First-principles data

1. Ni3Ca3Si2 (Pnma): DFT-PBEsol resistivity at 300 K (a) 68 μΩ cm, resistivity at 300 K (b) 25 μΩ cm, resistivity at 300 K (c) 160 μΩ cm
2. WMo3 (R-3m): DFT (r2SCAN) resistivity at 300 K (a) 5.5 μΩ cm, resistivity at 300 K (c) 5.5 μΩ cm
3. IrRuBaGe2 (I-4m2): DFT (r2SCAN) resistivity at 300 K (a) 34 μΩ cm, resistivity at 300 K (c) 15 μΩ cm
4. 1T-NiTe2 (P-3m1): DFT (r2SCAN) resistivity at 300 K (a) 25 μΩ cm, resistivity at 300 K (c) 27 μΩ cm